{"compound": "Hf5BiN4", "space_group": "C2/m", "method": "DFT-r2SCAN", "unit cell volume [Å³]": 318.7, "number of atoms in the cell": 20}
{"compound": "CuCaO2", "space_group": "P4/mmm", "method": "DFT (LDA)", "unit cell volume [Å³]": 44.41, "number of atoms in the cell": 4}